Computed values

YIr6Si4 (No. 187) was studied in DFT-r2SCAN, where its enthalpy of formation equals -0.92 eV/atom. Within r2SCAN+U, MgNiO2 (No. 166) (300 K) is found to have a κ_ph of 25 W m-1 K-1, a lattice thermal conductivity without isotope scattering of 27 W m-1 K-1, a lattice thermal conductivity at a grain size of 100 nm of 15 W m-1 K-1, a lattice thermal diffusivity of 7.2 mm²/s, an isochoric volumetric heat capacity of 3.47 MJ/(m³ K) and a specific-heat-weighted anharmonic phonon linewidth in percent of frequency of 1.1. Within PBEsol + spin-orbit coupling, TaW (No. 65) is found to have an energy below which phonons contribute half of the electrical resistivity at 77 K of 17 meV. Mg2CdZnTe4 (No. 8) was studied in DFT-r2SCAN, where its cell length a equals 16.78 Å, its b equals 4.520 Å, its unit cell dimension c equals 7.830 Å, its calculated density equals 4.659 g/cm³, its average nearest-neighbor distance equals 2.731 Å and its β angle of the conventional unit cell equals 117.8 deg.